Y2Te3 (space group R-3m); r2SCAN+rVV10 shifted to the HSE06 gap; n_∞ 2.85; electronic dielectric constant 8.12; index of refraction n for 589 nm light 3.41; Δn (long-wavelength limit) 0.151; double refraction for 589 nm light 0.183; photon energy hν at the 1 per micron onset of direct absorption 2.28 eV
Gd4Zr3O12 (space group P1); r2SCAN and HSE06; max. polar LO freq. 708 cm^-1
Ni5AuGa4 (space group P4/mmm); r2SCAN meta-GGA; Ni 3d partial density of states at the Fermi level per eV per Ni atom 0.57; Au 5d partial density of states at the Fermi level per eV per Au atom 0.11; Ga 4s partial density of states at the Fermi level per eV per Ga atom 0.046; Ga 4p partial density of states at the Fermi level per eV per Ga atom 0.25
Cd2MnNbO6 (space group C2/m); r2SCAN+U; shortest Mn–O bond length 1.93 angstrom; shortest Nb–O bond length 1.96 angstrom; shortest Cd–O bond length 2.15 angstrom
Zr2TiS4 (space group C2/m); r2SCAN meta-GGA; average Bader volume of Zr 13.3 Å^3; average Bader volume of Ti 10.4 Å^3; average Bader volume of S 24.7 Å^3
RhPd3Ge4 (space group Pm); r2SCAN meta-GGA; E_form -0.47 eV per atom
La2Fe2Sn2C (space group C2/m); r2SCAN meta-GGA; volume per atom 21.6 Å³/atom
tantalum(V) oxybromide (space group C2/m); r2SCAN+rVV10; m_h* (∥ b) 0.67 m₀; hole effective mass at 12° from [101] 9.7 m₀; hole effective mass at 3° from [10−1] 14 m₀
cadmium germanium nitride (space group I-42d), at 300 kelvin; r2SCAN meta-GGA; median free path of the heat carriers 370 nm; thermal-conductivity-weighted median phonon group velocity 3.3 km s⁻¹; median lifetime of heat-carrying phonons 91 ps
Y8GeAs4S3 (space group R-3m), Sb_As (site 2 of 2), 1/8 substitution; r2SCAN meta-GGA; substitution energy 1.33 eV
C11H16Cu3N6OS3 (space group P-1); HSE06 hybrid DFT; magnitude of the largest Cu magnetic moment within atomic spheres 0.66 μ_B
Mg2Pd4Ga3 (space group C2/m); r2SCAN meta-GGA (remark: metallic, and in good metals electrons carry most of the heat); Pugh ratio (K/G) 3.02; longitudinal acoustic velocity 4.33 km s⁻¹; shear wave velocity 2.07 km s⁻¹; Debye velocity 2.33 km s⁻¹; Debye temp. 278 K; glass limit of κ_lat 0.76 W/m-K
La2OS2 (space group Cmc21), at 600 kelvin; r2SCAN meta-GGA; 50% thermal conductivity accumulation frequency 47 cm^-1; 90% thermal conductivity accumulation frequency 164 cm^-1
TlPuSe2 (space group R-3m); r2SCAN+rVV10; conduction-band density-of-states effective mass 17 m₀; conduction band effective density of states N_c at room temperature 1.7e+21 per cm³; CB1–CB2 separation within the CBM spin channel 0.00 eV; hole mass 0.66 m₀; m_h* (DOS) 1.1 m₀; valence band effective density of states N_v at room temperature 3e+19 per cm³
Zr3GeO8 (space group I-42m), Al on Zr's site, site 4d at 0 0.5 0.25, in the growth that favours it most; r2SCAN with HSE06 band edges (remark: further charges may be stable); formation energy with the Fermi level at midgap 0.44 eV
Ag2BeGeO4 (space group I-4); perturbation theory (r2SCAN); electronic contribution to the dielectric constant as entered in AMSET 4.3
NaTl2Cr3F12 (space group C2/m); HSE06 hybrid DFT; computed bandgap 4.87 eV
SnSi5C6 (space group R3); GFN1-xTB (tight binding); computed lowest direct bandgap 2.969 eV
amorphous As43Sb9Se48 (at.%); a learned potential; mass density (ρ) 4.469 g/cm³; atom density 33.192 atoms/nm³; average coordination number Z 2.543
TiRhZnIn (space group F-43m); r2SCAN meta-GGA; E_form -0.44 eV per atom
CsK2Na3Br6 (space group C2/m); r2SCAN+rVV10; Cs-site V_zz -6.88 ×10²¹ V/m²; EFG asymmetry parameter η at the Cs site 0.62; absolute value of eQV_zz/h at the cesium nucleus 0.571 MHz; highest zero-field quadrupole resonance frequency of the Cs nuclei 0.117 MHz; K-site V_zz -1.08 ×10²¹ V/m²; EFG asymmetry parameter η at the K site 0.31
Na3Ac2USe6 (space group C2/m); r2SCAN+rVV10; shortest U–Se bond length 2.98 angstrom; shortest Na–Se bond length 3.02 angstrom; shortest Ac–Se bond length 3.08 angstrom
dolomite-type MgSn(BO3)2, Be_B; HSE06 hybrid DFT; acceptor ionization energy (0/1-) 1.28 eV; (0/1-) thermodynamic transition level below the conduction band edge 4.56 eV
Ca5CuZn4 (space group P4/mmm); r2SCAN meta-GGA; real dielectric function ε_1(633 nm) -3.3; imaginary relative permittivity (2nk) at 633 nm 5.6
Ag2HgGeS4 (space group Pc); HSE06 hybrid DFT; computed bandgap 1.56 eV
CaBiO3 (space group R3), at 600 kelvin; r2SCAN meta-GGA; 100 × F_cubic/F_harmonic at classical thermal displacements 23; four-phonon scattering as a percentage of all scattering of heat-carrying phonons 11; off-diagonal contribution to lattice thermal conductivity in percent 30
ErMoO4Cl (space group C2/m), O vacancy, site 4i at 0.46 0 0.2; HSE06 hybrid DFT (remark: further charges may be stable; 4f levels left out); (2+/1+) thermodynamic transition level above the valence band edge 2.22 eV; (2+/1+) thermodynamic transition level below the conduction band edge 1.54 eV; (1+/0) thermodynamic transition level above the valence band edge 3.28 eV; donor ionization energy (1+/0) 0.47 eV
Zr5Ge3 (space group P63/mcm); r2SCAN meta-GGA; cohesive energy 5.88 eV per atom
UPdGe (space group Pnma); r2SCAN meta-GGA; plasma frequency 1.22 eV; square root of the mean-square Fermi velocity 1.41 ×10⁵ m/s; ρ·λ 51.1 ×10⁻¹⁶ Ω m²; min. plasma freq. 0.96 eV; largest principal plasma frequency 1.56 eV; ρλ along the most favorable axis 32.4 ×10⁻¹⁶ Ω m²
RbBe2PH2 (space group Cmcm); r2SCAN+SOC; energy separation of the spin-split valence bands 0.00 meV; linear spin-splitting coefficient for holes 0.00 eV Å; spin splitting of the conduction band 0.00 meV; conduction-band spin-splitting coefficient α 0.00 eV Å
TiRhPtZn (space group I-4m2); r2SCAN meta-GGA; number of electrons in occupied 3d states per Ti atom 2.8; DOS-weighted average of E − E_F over occupied Ti 3d states -2.73 eV; number of electrons in occupied 4d states per Rh atom 8.5; DOS-weighted average of E − E_F over occupied Rh 4d states -2.83 eV; number of electrons in occupied 5d states per Pt atom 9.0; DOS-weighted average of E − E_F over occupied Pt 5d states -4.12 eV
GdTa4O12 (space group Pm); r2SCAN meta-GGA; effective mass of electrons at an angle of 8° to the normal of the ab plane 3.0 m₀; effective electron mass at 8° to the a direction 8.5 m₀; electron effective mass along the b axis 11 m₀